First-principles data

formula & space group & method & n-type PF_max (averaged over directions, model fitted to full electron-phonon matrix elements) [μW/(cm K²)] \\
\hline
cubic MgCd$_3$S$_4$ & P$\bar{4}$3m & a model fitted to full electron-phonon transport (PBEsol, on bands fitted to HSE06's) & 3.4 \\
zincblende magnesium selenide & F$\bar{4}$3m & a model fitted to full electron-phonon transport (PBEsol, on bands fitted to HSE06's) & 3.6 \\